{"compound": "MnP-type chromium phosphide", "method": "r2SCAN meta-GGA", "cell volume V [Å³]": 95.76, "number of formula units Z": 4}
{"compound": "Al3AsPSb", "space_group": "Imm2, No. 44", "method": "SevenNet-0 (machine-learned potential)", "unit cell volume (Z = 2) [Å³]": 291.9}
{"compound": "AgAu6CdMn", "space_group": "Cm, No. 8", "method": "DFT (PBEsol)", "volume of the conventional unit cell (Z = 2) [Å³]": 303.5}
{"compound": "ThNF (thorium nitride fluoride)", "space_group": "R-3m, No. 166", "method": "r2SCAN meta-GGA", "volume of the unit cell (hexagonal axes) [Å³]": 282.8, "number of atoms in the cell": 18}
{"compound": "LaMnSi", "space_group": "P4/nmm, No. 129", "method": "DFT (PBEsol)", "volume of the conventional unit cell [Å³]": 118.3, "number of formula units Z": 2}
{"compound": "Br6CsGeSb", "space_group": "P312, No. 149", "method": "MACE-MPA-0 (machine-learned potential)", "volume of the conventional unit cell [Å³]": 393.2, "number of formula units Z": 1, "volume per atom [Å³]": 43.69}
{"compound": "As6Ga5In", "space_group": "P31m, No. 157", "method": "r2SCAN meta-GGA", "unit cell volume (12 atoms) [Å³]": 283.5}
{"compound": "Zr3Ga2", "space_group": "P4/mbm", "method": "PET-OMat-S (machine-learned potential)", "unit cell volume [Å³]": 201.0, "number of atoms in the cell": 10}
{"compound": "SSe3W2", "space_group": "P3m1, No. 156", "method": "GFN1-xTB (tight binding)", "volume of the unit cell [Å³]": 109.9, "number of atoms in the cell": 6}
{"compound": "HPC-bismuth oxide", "method": "TM", "unit cell volume [Å³]": 300.0, "number of formula units Z": 4}
{"compound": "Sc3YZn4", "space_group": "P4/mmm, No. 123", "method": "r2SCAN meta-GGA", "unit cell volume (8 atoms) [Å³]": 156.2}
{"compound": "ZnSc2O4", "space_group": "Fd-3m", "method": "r2SCAN meta-GGA", "unit cell volume (Z = 8) [Å³]": 664.7}
{"compound": "AsPSiZn", "space_group": "P3m1, No. 156", "method": "PBEsol+D3(BJ)", "unit-cell volume (4 atoms) [Å³]": 78.77}
{"compound": "In2LiPt", "space_group": "Fm-3m, No. 225", "method": "BLYP", "unit cell volume (Z = 4) [Å³]": 312.1, "volume per atom [Å³]": 19.51}
{"compound": "CuPd2V", "space_group": "P4/mmm, No. 123", "method": "SevenNet-0 (machine-learned potential)", "volume of the conventional unit cell [Å³]": 56.10, "number of formula units Z": 1, "volume per atom [Å³]": 14.03}
{"compound": "Au4BrClCs6", "space_group": "I4/mmm, No. 139", "method": "rMS-RPBEl", "unit cell volume (24 atoms) [Å³]": 1106}
{"compound": "Al5NbRhRu5", "space_group": "I-4m2, No. 119", "method": "DFT (PBEsol)", "unit cell volume [Å³]": 325.3, "number of atoms in the cell": 24}
{"compound": "ZnAlGaSiAs4", "space_group": "I-4", "method": "r2SCAN meta-GGA", "unit cell volume (16 atoms) [Å³]": 354.3, "volume per atom [Å³]": 22.14}
{"compound": "CoPd2PtSi4", "space_group": "Pm, No. 6", "method": "vdW-DF-cx", "cell volume (Z = 1) [Å³]": 112.9, "volume per atom [Å³]": 14.11}
{"compound": "HfTa2C3", "space_group": "Immm", "method": "DFT (PBEsol)", "unit-cell volume [Å³]": 135.7, "number of formula units Z": 2}
{"compound": "Ge3Pt2", "space_group": "P63/mmc, No. 194", "method": "rSCAN", "conventional cell volume [Å³]": 178.0, "number of formula units Z": 2}
{"compound": "chalcopyrite lithium indium telluride", "method": "PET-OMat-S (machine-learned potential)", "unit cell volume (Z = 4) [Å³]": 546.2}
{"compound": "InS5ScTe", "space_group": "P1, No. 1", "method": "r2SCAN meta-GGA", "cell volume (8 atoms) [Å³]": 227.9, "volume per atom [Å³]": 28.49}
{"compound": "CoHf3O", "space_group": "Cmcm, No. 63", "method": "DFT (PBEsol)", "unit cell volume (20 atoms) [Å³]": 300.3}